First-principles data

r2SCAN gives Ba1 Ni1 Si1 (space group P2₁3) a volume of the conventional unit cell (12 atoms) of 270.6 Å³ and a volume per atom of 22.55 Å³.
rMS-RPBEl predicts that Au2 V1 (space group Immm) has a cell volume of 98.56 Å³ and a number of atoms in the cell of 6.
revPBE gives orthorhombic PdSe2 (space group Pbca) (remark: it relaxed far from the starting structure) a cell volume (Z = 4) of 482.3 Å³ and a volume per atom of 40.19 Å³.
BEEF-vdW predicts that Pt1 S2 Se2 Ti1 (space group P3̄m1) (remark: doubtful: it relaxed to a cell whose proportions differ from the given one's by over 8%) has a conventional cell volume (Z = 1) of 137.1 Å³.
PET-OMat-S (machine-learned potential) predicts that FePd4Ni4 (space group C2/m) has a cell volume (Z = 2) of 234.6 Å³ and a volume per atom of 13.03 Å³.
r2SCAN gives Fe7 Ga1 Rh4 (space group P3̄m1) a unit-cell volume of 154.2 Å³ and a number of formula units Z of 1.
HSEsol predicts that bismutocolumbite (BiNbO₄) has a volume of the unit cell (Z = 4) of 325.0 Å³.
r2SCAN+U gives C2 Ce1 O6 Rb1 (space group C2/c) a conventional cell volume of 590.8 Å³ and a number of formula units Z of 4.
PBEsol predicts that UCu2Si2 (space group I4/mmm) has a conventional cell volume (10 atoms) of 151.2 Å³.
r2SCAN gives Ag1 C4 Ca1 Li1 (space group P1) a cell volume V (7 atoms) of 108.0 Å³.
r2SCAN+rVV10 predicts that Au1 Cd1 Cs1 S2 (space group Cmme) has a volume of the unit cell of 552.0 Å³, a number of formula units Z of 4 and a volume per atom of 27.60 Å³.
PBEsol gives ordered Mg₀.₅Cd₀.₅Ag (space group Fm3̄m) a conventional cell volume of 285.4 Å³ and a number of atoms in the cell of 16.
r2SCAN+rVV10 gives Mo1 Os3 Sc2 (space group P3̄m1) a unit cell volume (Z = 1) of 94.02 Å³ and a volume per atom of 15.67 Å³.
PBEsol gives Au1 Ga1 Ni1 Pt1 (space group P4/nmm) a volume of the conventional unit cell of 112.7 Å³, a number of atoms in the cell of 8 and a volume per atom of 14.09 Å³.
PBE+U predicts that As5 Eu1 Ni9 (space group P6₃/mmc) has a unit cell volume (Z = 2) of 439.8 Å³.
PET-MAD-S 1.6 (machine-learned potential) gives Ca1 Mo1 O6 Ti1 (space group P312) a volume of the unit cell (9 atoms) of 113.0 Å³.
PBE gives Ba1 Ge1 H1 Sc1 (space group P6̄m2) a volume of the unit cell of 92.27 Å³, a number of atoms in the cell of 4 and a volume per atom of 23.07 Å³.
r2SCAN gives Cu1 Pd2 Te4 (space group C2/m) a unit-cell volume (14 atoms) of 323.3 Å³.
PBEsol gives rock-salt LaP (space group Fm3̄m) a unit cell volume of 213.7 Å³ and a number of formula units Z of 4.
r2SCAN gives Hg1 S2 Sr1 (space group R3̄m) a unit cell volume (hexagonal axes, 12 atoms) of 407.5 Å³.
SCAN gives ordered Ba₀.₅Ca₀.₅F (space group R3̄m) a cell volume (hexagonal axes) of 312.9 Å³ and a number of atoms in the cell of 12.
r2SCAN predicts that MnP-type RhGe has a unit-cell volume of 120.9 Å³ and a number of atoms in the cell of 8.
r2SCAN+rVV10 gives Ag1 As1 K4 Se1 (space group R3m) a cell volume V (hexagonal axes) of 744.9 Å³, a number of atoms in the cell of 21 and a volume per atom of 35.47 Å³.
r2SCAN predicts that Pd5 Si4 Ti1 (space group P4/mmm) has a cell volume V (Z = 1) of 143.2 Å³.